Simulation summary

[r²SCAN] ZnPtIrO6 (zinc platinum iridium oxide) (P-31c, No. 163): pressure derivative of the band gap = -8.8 meV/GPa, theoretical band-gap deformation potential dE_g/d ln V = 1.23 eV, theoretical V(∂E_g^dir/∂V) = 1.13 eV, logarithmic volume derivative of the magnetic moment = 0.46, B = 139 GPa
[r2SCAN+rVV10] cubic potassium bismuthide: pressure derivative of the band gap = 244 meV/GPa, theoretical band-gap deformation potential dE_g/d ln V = -3.48 eV, theoretical V(∂E_g^dir/∂V) = -3.48 eV, B = 14.3 GPa
[r2SCAN+rVV10] In4Mn4Se5S5 (Cm, No. 8): pressure derivative of the band gap = 23.1 meV/GPa, theoretical band-gap deformation potential dE_g/d ln V = -0.89 eV, theoretical V(∂E_g^dir/∂V) = -0.90 eV, logarithmic volume derivative of the magnetic moment = 0.08, B = 38.4 GPa
[r2SCAN+U+rVV10] cesium nickel bromide (P6_3/mmc, No. 194): pressure derivative of the band gap = -41.6 meV/GPa, theoretical band-gap deformation potential dE_g/d ln V = 0.83 eV, theoretical V(∂E_g^dir/∂V) = 0.67 eV, logarithmic volume derivative of the magnetic moment = 0.05, B = 19.9 GPa